Computed values

magnesium hydroxyfluoride (Mg(OH)F) in Pnma by GGA-PBE → magnetic moment 0.00 μB per atom
MgBa2Cl6 in Fm-3m by r²SCAN → magnetic moment 0.00 μB per atom
Be4WC3 in P63/mmc by r²SCAN+rVV10 → magnetic moment 0.00 μB per atom
Bi2LaO6 in P-31m by r²SCAN → magnetic moment 0.00 μB per atom
Tl4CsBrCl4 in P-3m1 by r²SCAN → magnetic moment 0.00 μB per atom
Li2H in R-3m by r²SCAN → magnetic moment 0.00 μB per atom
K2Au2ZrTe4 in C2 by r²SCAN+rVV10 → magnetic moment 0.00 μB per atom
Mg2Sr2LiN3 in P63/mmc by GGA-PBE → magnetic moment 0.00 μB per atom
La2TeI2 in R-3m by r²SCAN+rVV10 → magnetic moment 0.00 μB per atom
AuLi3S2 in Ibam by r²SCAN+D4 → magnetic moment 0.00 μB per atom
Al3Pt17Tm4 in Cm by r²SCAN (remark: 4f moments left out) → magnetic moment 0.00 μB per atom
Li2CuFeO4 in P21/m by r²SCAN+U → magnetic moment 0.38 μB per atom
ScPd3H in Pm-3m by r²SCAN → magnetic moment 0.00 μB per atom
Rh4Lu3Ge4 in Immm by r²SCAN → magnetic moment 0.00 μB per atom
RbNaCuI3 in Cmcm by r²SCAN+rVV10 → magnetic moment 0.00 μB per atom
Li5AlGe2 in Pmmn by GGA-PBE → magnetic moment 0.00 μB per atom